Zr2Ti3VO2 in Imm2, No. 44, -3.6% uniaxial strain along [010], other dimensions held
functional: DFT (PBEsol)
electronic density of states near the Fermi level (within about 0.2 eV): 0.631 states/eV per atom
E_strained − E_unstrained: 17.05 meV per atom
uniaxial stress (tension positive): -11.20 GPa

MoAs in P-6m2, -1% uniaxial strain along [0001]
functional: HSEsol+SOC
electronic density of states near the Fermi level (within about 0.2 eV): 0.340 states/eV per atom
average Fermi velocity: 6.793 10⁵ m/s